Simulation summary

CuZnGaSe3 (Cm), Mg on Ga's site, in the growth that favours it most
functional: r2SCAN with HSE06 band edges
defect formation energy at the valence band maximum (q = 0): 0.36 eV
defect formation energy at the valence band maximum (q = -1): 0.68 eV

CaF4Zn (I4_1/a, tetragonal), zinc-on-calcium antisite defect
functional: r2SCAN with HSE06 band edges
remark: further charges may be stable
number of singly occupied orbitals in the +1 charge state: 1
number of singly occupied orbitals in the 0 charge state: 0.00

CuGdO2 (R-3m, rhombohedral)
functional: HSE06 hybrid DFT
birefringence at 193 nm from the HSE06 band structure: 0.434
refractive index n at 193 nm from the HSE06 band structure: 1.82

CaCuCmO3Cl (P4/nmm, tetragonal)
functional: r2SCAN meta-GGA
electron effective mass in the ab plane: 0.73 m_0

O3SrTa (Pnma, orthorhombic)
functional: r2SCAN meta-GGA
remark: may be too low, without LO-TO splitting
ω_max: 765 cm^-1

S5SeSr6 (C2/m, monoclinic)
functional: r2SCAN+rVV10
incompressibility: 53 GPa

Hf6MnSb2 (P-62m, hexagonal)
functional: r2SCAN meta-GGA
Sb 5p orbital occupancy per atom: 3.6
occupied Sb 5p band centre relative to EF: -3.98 eV

Be7HgTe8 (Pm, monoclinic)
functional: r2SCAN meta-GGA
total magnetic moment per atom: 0.00 μB/atom

ordered Hf0.5Zr0.5Co (Fm-3m, cubic)
functional: r2SCAN meta-GGA
local magnetic moment on Hf: -0.20 μ_B
local magnetic moment on Zr: -0.20 μ_B
local magnetic moment on Co: 1.46 μ_B

Ru2CoAl4 (R-3m)
functional: MACE-MPA-0 (machine-learned potential)
formation enthalpy: -0.51 eV per atom

farringtonite-type Co3O8P2, at 300 K
functional: r2SCAN+U
κ_lat (a axis): 4.7 W/m·K
κL along b: 2.9 W/m·K
κL along c: 4.5 W/m·K

PdPtTe4 (P2/m, monoclinic)
functional: r2SCAN+rVV10
calculated energy band gap of an isolated layer: 0.26 eV
calculated smallest direct gap of the isolated layer: 0.89 eV
calculated Eg (monolayer, with SOC): 0.00 eV